Simulation summary

crystal	symmetry	case	theory	remark	result
Ba11P10	Immm	-	r2SCAN+rVV10	-	energy above hull 16 meV/atom; cohesive energy 4.10 eV/atom; density 4.67 g/cm³
Zn2GeSiAs4	I-4	at 600 K	r²SCAN	-	frequency below which heat is carried in 100 nm grains (50%) 63 cm-1; frequency below which heat is carried in 100 nm grains (90%) 144 cm-1
PdNi3Ca3O8	R-3m	-	r2SCAN+U	-	energy above hull 40 meV/atom; density 5.03 g/cm³
Re3Se4Te2	P-3m1	-	r2SCAN+rVV10	doubtful: differences from other cells or methods may come from unequal k-meshes, smearings or other settings	largest spin moment on one atom 1.382 μB
Nb2WSe2S4	Cm	-	r2SCAN+rVV10	-	exfoliation energy 23.9 meV/Å²; exfoliation energy 76 meV/atom; exfoliation energy from a better stacking 24.5 meV/Å²; layer states at Fermi level 0.61 per eV per atom; layer step in vacuum level 0.23 eV
Cu3NiY4	Pm	-	r²SCAN	-	plasma frequency 2.80 eV; rms Fermi velocity 3.33 ×10⁵ m/s; resistivity times mean free path 22.9 ×10⁻¹⁶ Ω m²; lowest plasma frequency 2.68 eV; highest plasma frequency 2.87 eV; resistivity times mean free path along best axis 21.1 ×10⁻¹⁶ Ω m²
MoW2V	Immm	-	r²SCAN	-	absorption of a small sphere in water (400 to 700 nm) 11 μm²/μm³; absorption of a small sphere in water (700 to 1350 nm) 4.0 μm²/μm³
PtSi on Si (111), with Y segregation	-	-	r²SCAN	-	interface energy 0.21 J/m²